delafossite PtCoO2 by r²SCAN+U → √⟨u²⟩ per Cartesian component for Co at 0 K 0.031 Å, √⟨u²⟩ per Cartesian component for Pt at 0 K 0.026 Å, √⟨u²⟩ per Cartesian component for O at 0 K 0.045 Å
AlScO3 (R-3) by r²SCAN → √⟨u²⟩ per Cartesian component for Sc at 0 K 0.040 Å, √⟨u²⟩ per Cartesian component for Al at 0 K 0.043 Å, √⟨u²⟩ per Cartesian component for O at 0 K 0.051 Å
NiMgSiO4 olivine by r²SCAN+U → √⟨u²⟩ per Cartesian component for Mg at 0 K 0.049 Å, √⟨u²⟩ per Cartesian component for Ni at 0 K 0.039 Å, √⟨u²⟩ per Cartesian component for Si at 0 K 0.040 Å, √⟨u²⟩ per Cartesian component for O at 0 K 0.052 Å
GaScNiO4 (Imma) by r²SCAN+U → √⟨u²⟩ per Cartesian component for Ni at 0 K 0.039 Å, √⟨u²⟩ per Cartesian component for Sc at 0 K 0.040 Å, √⟨u²⟩ per Cartesian component for Ga at 0 K 0.035 Å, √⟨u²⟩ per Cartesian component for O at 0 K 0.052 Å
Al3Fe3Mn2 (Immm) by r²SCAN → √⟨u²⟩ per Cartesian component for Mn at 0 K 0.042 Å, √⟨u²⟩ per Cartesian component for Fe at 0 K 0.041 Å, √⟨u²⟩ per Cartesian component for Al at 0 K 0.049 Å
SrOHCl (P63mc) by r²SCAN → √⟨u²⟩ per Cartesian component for Sr at 0 K 0.045 Å, √⟨u²⟩ per Cartesian component for O at 0 K 0.066 Å, √⟨u²⟩ per Cartesian component for H at 0 K 0.151 Å, √⟨u²⟩ per Cartesian component for Cl at 0 K 0.062 Å
Ti2In5 (P4/mbm) by r²SCAN → √⟨u²⟩ per Cartesian component for Ti at 0 K 0.045 Å, √⟨u²⟩ per Cartesian component for In at 0 K 0.039 Å
ZnSiTeO6 (P-31c) by r²SCAN → √⟨u²⟩ per Cartesian component for Zn at 0 K 0.044 Å, √⟨u²⟩ per Cartesian component for Si at 0 K 0.040 Å, √⟨u²⟩ per Cartesian component for Te at 0 K 0.028 Å, √⟨u²⟩ per Cartesian component for O at 0 K 0.050 Å